Calculated properties

| crystal | symmetry | functional | result |
|---|---|---|---|
| BaSr2MnO5 | I4/mcm | r²SCAN+U | electron effective mass along the c axis 29 mₑ |
| C4H6N4O3S2 | P-1 | r²SCAN+rVV10 | effective mass of electrons at an angle of 14° to [1−10] 2.2 mₑ; effective mass of electrons at an angle of 16° to [110] 2.8 mₑ; electron effective mass in a direction tilted 5 degrees from the perpendicular to the ab plane 13 mₑ |
| Sb2O3 | P212121 | r2SCAN meta-GGA | electron effective mass along the a axis 0.37 mₑ; electron effective mass along the c axis 0.93 mₑ; effective mass of electrons along the crystallographic b axis 1.8 mₑ |
| KPdCl3 | C2/m | r²SCAN+rVV10 | effective mass of electrons at an angle of 21° to [101] 1.1 mₑ; effective mass of electrons along the crystallographic b axis 1.7 mₑ |
| KLiSr2Cl6 | R3 | r²SCAN+rVV10 | electron effective mass in the ab plane 0.46 mₑ; electron effective mass along the c axis 0.48 mₑ |
| Ba2ScGaSe5 | Cmc21 | r²SCAN+rVV10 | electron effective mass along the a axis 0.17 mₑ; electron effective mass along the c axis 0.38 mₑ; effective mass of electrons along the crystallographic b axis 0.89 mₑ |
| Fr2LiCrCl6 | P-3m1 | r²SCAN+U+rVV10 | electron effective mass in the ab plane 5.0 mₑ |
| WCl6 | R-3 | r²SCAN+rVV10 | electron effective mass in the ab plane 1.5 mₑ; electron effective mass along the c axis 2.8 mₑ |